Ru2Fe2V3 (R-3m, No. 166) was studied in r2SCAN, where its Fe atomic magnetic moment μ(Fe) equals 2.67 μB and its Ru atomic magnetic moment μ(Ru) equals 0.32 μB. Within r2SCAN, YCo12B6 (R-3m) is found to have an Y atomic magnetic moment μ(Y) of -0.10 μB and a B atomic magnetic moment μ(B) of -0.06 μB. Within r2SCAN+rVV10, IrOF2 (Pca21) is found to have an Ir atomic magnetic moment μ(Ir) of 0.35 μB and an O atomic magnetic moment μ(O) of 0.20 μB. CuNiAuO4 (Imma) was studied in r2SCAN+U, where its Cu atomic magnetic moment μ(Cu) equals -0.05 μB, its Ni atomic magnetic moment μ(Ni) equals 1.64 μB and its Au atomic magnetic moment μ(Au) equals 0.05 μB.